At the a learned potential, on a structure that the potential relaxed and DFT didn't level, Ba6Co7O20 (space group P-3m1) shows a MLIP-relaxed volume (no DFT relaxation) of 13.77 Å³/atom, a formation energy from a machine-learning potential on its own relaxed structure without DFT relaxation of -1.836 eV atom⁻¹ and a ΔE_MLIP vs. competing phases (MLIP-relaxed, not DFT-relaxed) of 126 meV per atom.
At the a learned potential, on a structure that the potential relaxed and DFT didn't level, GeK3NiO5 (space group #36) shows a MLIP-relaxed volume (no DFT relaxation) of 17.14 Å³/atom, a formation energy from a machine-learning potential on its own relaxed structure without DFT relaxation of -1.693 eV atom⁻¹ and a ΔE_MLIP vs. competing phases (MLIP-relaxed, not DFT-relaxed) of 70 meV per atom.
At the a learned potential, on a structure that the potential relaxed and DFT didn't level, Mn4N5W (space group #82) shows a MLIP-relaxed volume (no DFT relaxation) of 12.78 Å³/atom, a formation energy from a machine-learning potential on its own relaxed structure without DFT relaxation of -0.338 eV atom⁻¹ and a ΔE_MLIP vs. competing phases (MLIP-relaxed, not DFT-relaxed) of 78 meV per atom.
At the a learned potential, on a structure that the potential relaxed and DFT didn't level, Al2C3Pr2 (space group #58) shows a MLIP-relaxed volume (no DFT relaxation) of 15.59 Å³/atom, a formation energy from a machine-learning potential on its own relaxed structure without DFT relaxation of -0.236 eV atom⁻¹ and a ΔE_MLIP vs. competing phases (MLIP-relaxed, not DFT-relaxed) of 137 meV per atom.
According to a learned potential, on a structure that the potential relaxed and DFT didn't, BMnO4V (space group #62) has a MLIP-relaxed volume (no DFT relaxation) of 9.74 Å³/atom, a formation energy from a machine-learning potential on its own relaxed structure without DFT relaxation of -2.513 eV atom⁻¹ and a ΔE_MLIP vs. competing phases (MLIP-relaxed, not DFT-relaxed) of 16 meV per atom.
At the a learned potential, on a structure that the potential relaxed and DFT didn't level, Co2LaO4 (space group #82) shows a MLIP-relaxed volume (no DFT relaxation) of 13.36 Å³/atom, a formation energy from a machine-learning potential on its own relaxed structure without DFT relaxation of -2.065 eV atom⁻¹ and a ΔE_MLIP vs. competing phases (MLIP-relaxed, not DFT-relaxed) of 154 meV per atom.
At the a learned potential, on a structure that the potential relaxed and DFT didn't level, Mn2NiHg2 (space group I4/mmm) shows a MLIP-relaxed volume (no DFT relaxation) of 16.43 Å³/atom, a formation energy from a machine-learning potential on its own relaxed structure without DFT relaxation of -0.062 eV atom⁻¹ and a ΔE_MLIP vs. competing phases (MLIP-relaxed, not DFT-relaxed) of 25 meV per atom.
At the a learned potential, on a structure that the potential relaxed and DFT didn't level, BaO5SiYb2 (space group #140) shows a MLIP-relaxed volume (no DFT relaxation) of 13.58 Å³/atom, a formation energy from a machine-learning potential on its own relaxed structure without DFT relaxation of -3.290 eV atom⁻¹ and a ΔE_MLIP vs. competing phases (MLIP-relaxed, not DFT-relaxed) of 58 meV per atom.
At the a learned potential, on a structure that the potential relaxed and DFT didn't level, Be2KPd3 (space group #191) shows a MLIP-relaxed volume (no DFT relaxation) of 15.18 Å³/atom, a formation energy from a machine-learning potential on its own relaxed structure without DFT relaxation of -0.325 eV atom⁻¹ and a ΔE_MLIP vs. competing phases (MLIP-relaxed, not DFT-relaxed) of 172 meV per atom.
According to a learned potential, on a structure that the potential relaxed and DFT didn't, Nb3As2Se5 (space group Pm-3m) has a MLIP-relaxed volume (no DFT relaxation) of 18.69 Å³/atom, a formation energy from a machine-learning potential on its own relaxed structure without DFT relaxation of -0.811 eV atom⁻¹ and a ΔE_MLIP vs. competing phases (MLIP-relaxed, not DFT-relaxed) of 17 meV per atom.
According to a learned potential, on a structure that the potential relaxed and DFT didn't, Be3Mo2 (space group #43) has a MLIP-relaxed volume (no DFT relaxation) of 10.73 Å³/atom, a formation energy from a machine-learning potential on its own relaxed structure without DFT relaxation of -0.185 eV atom⁻¹ and a ΔE_MLIP vs. competing phases (MLIP-relaxed, not DFT-relaxed) of 80 meV per atom.
At the a learned potential, on a structure that the potential relaxed and DFT didn't level, C4GeLa4 (space group #122) shows a MLIP-relaxed volume (no DFT relaxation) of 19.63 Å³/atom, a formation energy from a machine-learning potential on its own relaxed structure without DFT relaxation of -0.430 eV atom⁻¹ and a ΔE_MLIP vs. competing phases (MLIP-relaxed, not DFT-relaxed) of 21 meV per atom.